- ZnGeSe2 (P3m1), at 300 K: r2SCAN+rVV10 wavenumber below which modes carry 50% of the heat in a polycrystal with 100 nm grains 53 cm⁻¹, wavenumber below which modes carry 90% of the heat in a polycrystal with 100 nm grains 95 cm⁻¹
- B4C(010) on hexagonal BN(0001): r2SCAN+rVV10 work of interfacial separation 0.26 J/m², shortest interatomic distance across the interface 3.05 Å, dipole-induced potential shift at the interface 0.32 eV
- KHgMnBr5 (C2/c): r2SCAN+U+rVV10 size of the spin moment per manganese atom with spin-orbit interaction included 4.41 Bohr magnetons
- tetragonal AlCuFeO4 (#91): r2SCAN+U elastic tensor component C11 331 GPa, elastic tensor component C12 132 GPa, elastic tensor component C13 147 GPa, elastic tensor component C33 192 GPa, elastic tensor component C44 87.0 GPa, elastic tensor component C66 77.3 GPa
- tetragonal La2O2Sc4Si3 (#139): r2SCAN elastic tensor component C11 185 GPa, elastic tensor component C12 82.1 GPa, elastic tensor component C13 36.7 GPa, elastic tensor component C33 151 GPa, elastic tensor component C44 50.6 GPa, elastic tensor component C66 98.0 GPa
- hexagonal N4RuTi2W (#187): PBEsol formation enthalpy -0.84 eV per atom
- monoclinic Ge2N6Sr5 (#15), p-type carriers: r2SCAN + spin-orbit coupling S (600 K, doping 1e+18 cm⁻³) 685 μV/K, S (600 K, doping 1e+19 cm⁻³) 487 μV/K, S (600 K, doping 1e+20 cm⁻³) 290 μV/K, S (600 K, doping 1e+21 cm⁻³) 110 μV/K
- Cs3Rb3CdI8 (R-3m): r2SCAN+rVV10 electric field gradient V_zz at Cs -5.01 ×10²¹ V/m², EFG asymmetry parameter η at the Cs site 0.94, magnitude of the Cs quadrupole coupling constant 0.415 MHz, max. NQR freq. (Cs) 0.081 MHz, electric field gradient V_zz at Rb 2.43 ×10²¹ V/m², EFG asymmetry parameter η at the Rb site 0.54
- amorphous Si3N4, Bi on Si's site, mean over sites: HSE06 (remark: this method missed its lab check in oxides; a learned potential made the glass; only 3 of 6 sites gave a value) vertical trap level above the valence band edge for q = 0 → +1 0.18 eV, vertical (Franck–Condon) 0 → +1 transition level below the CBM 4.01 eV
- CaZn2WN4 (Pmn21): r2SCAN elastic tensor component C44 38.4 GPa, elastic tensor component C55 60.1 GPa, elastic tensor component C66 61.9 GPa
- hexagonal AlS (aluminium monosulfide) (#194): optB86b-vdW interlayer slip barrier per unit area 1.15 meV/Å^2, interlayer slip barrier (harder-to-shear interface if there are two) 1.15 meV/Å^2
- cubic O6OsRa2Y (#225): r2SCAN shifted to the HSE06 gap long-wavelength refractive index 2.22, ε_inf 4.94, refractive index n (λ = 589 nm) 2.38, photon energy hν at the 1 per micron onset of direct absorption 2.73 eV, calculated E_onset − E_g 0.77 eV, photon energy hν at the 10 per micron onset of direct absorption 2.83 eV
- monoclinic Mg2Na3O6Ru (#12): r2SCAN magnitude of the Ru quadrupole coupling constant 19.6 MHz, max. NQR freq. (Ru) 5.63 MHz
- tetragonal Hf2MgPt2 (#127), (201) surface plane, outermost layer Pt, subsurface Hf: r2SCAN isotropic part of the surface stress tensor (positive for tension) 1.5 N/m
- tetragonal Ca2Co4Ge3P (#99): r2SCAN formation enthalpy -0.52 eV per atom
- CaYCo (Cmcm): r2SCAN log-log slope of magnetic moment versus volume 0.55, bulk modulus under hydrostatic loading 30.5 GPa